Formula  Space group  Functional  Mean Bader basin volume (Li) [Å³]  Mean Bader basin volume (La) [Å³]  Mean Bader basin volume (Pd) [Å³]
Li6LaPd2  P4/mmm  r2SCAN  4.4  23.4  41.9